Simulation summary

Formula; Space group; Method; Result
monoclinic ordered Sn0.625Ge0.375; Cm; DFT-PBEsol; "volume of the conventional unit cell 480.7 Å³; number of atoms in the cell 16; volume per atom 30.05 Å³"
tetragonal CdSnSeTe; P4mm; MS1; volume of the unit cell (4 atoms) 111.7 Å³
PtNi2In4; R-3m; DFT (r2SCAN); unit cell volume (hexagonal axes, 21 atoms) 404.6 Å³
Cu2SiS3; Cmc21; hybrid DFT (HSE06); "conventional cell volume 428.6 Å³; number of formula units Z 4"
cubic VGa3O6; Ia-3; r2SCAN+U; "cell volume V 807.2 Å³; number of atoms in the cell 80"
tetragonal Nb4CN2; I-4m2; DFT-PBEsol; "cell volume 166.7 Å³; number of atoms in the cell 14"
hexagonal AlBe4Hf4Ge3; P-6m2; DFT-PBEsol; "unit cell volume 175.1 Å³; number of atoms in the cell 12"
L21 AlCo2Nb; -; hybrid DFT (HSE06); unit cell volume (16 atoms) 211.3 Å³